Q: What does r2SCAN give for Rh$_{4}$NiCr$_{3}$ (space group I4/mmm, #139)?
A: The cohesive energy of the solid is 4.72 eV atom⁻¹, the electronic DOS g(E$_{F}$) is 1.09 per eV per atom, the bare electronic specific heat coefficient γ is 20.56 mJ/(mol K²) and the mass density is 9.88 g/cc.

Q: What does PBEsol+DMFT give for Al$_{4}$Mo (space group I4/m, #87)?
A: The coefficient of the T-linear term in the electronic heat capacity is 8.030 mJ/(mol K²).